PBEsol+DMFT run on tetragonal CaZrIr₄Si₄ (P4/mmm), ruthenium dopant on an iridium site, 1 in every 12 substituted finished: maximum dynamically screened moment of a d shell in the paramagnetic state = 0.039 Bohr magnetons, maximum equal-time d-shell moment = 1.384 Bohr magnetons
PBEsol+DMFT run on Pt4Pd3Al (Fmmm) finished: maximum dynamically screened moment of a d shell in the paramagnetic state = 0.093 Bohr magnetons, maximum equal-time d-shell moment = 0.819 Bohr magnetons, effective mass enhancement = 1.054
PBEsol+DMFT run on CoNi (P4/nmm) finished: maximum dynamically screened moment of a d shell in the paramagnetic state = 0.930 Bohr magnetons, maximum equal-time d-shell moment = 1.658 Bohr magnetons, effective mass enhancement = 2.377
PBEsol+DMFT run on orthorhombic TaNbAs₂ (Imm2) finished: maximum dynamically screened moment of a d shell in the paramagnetic state = 0.060 Bohr magnetons, maximum equal-time d-shell moment = 1.728 Bohr magnetons, effective mass enhancement = 1.049